DFT results

According to r2SCAN+rVV10, BaZnAl (Cmcm) has an absorption of a small sphere in water (400 to 700 nm) of 20 μm²/μm³ and an absorption of a small sphere in water (700 to 1350 nm) of 7.4 μm²/μm³.
According to DFT-r2SCAN, the (0001) surface of As₂NiY₂ (P6₃/mmc, #194) (terminated by NiAs over Y) has a work function of 5.31 eV.
According to PET-MAD-S 1.6 (machine-learned potential), Ga₂Te₃ (I4₁md, #109) (-1.5% biaxial strain in the (001) plane) has an energy relative to the unstrained cell of 3.068 meV/atom and a mean in-plane stress, positive in tension of -0.954 GPa.
According to DFT-r2SCAN, SZn (P3m1, #156) has a largest shear thickness coupling k2 of 0.4 %, a largest clamped film e31f of 0.14 C/m² and a largest harvesting figure of 0.28 GPa.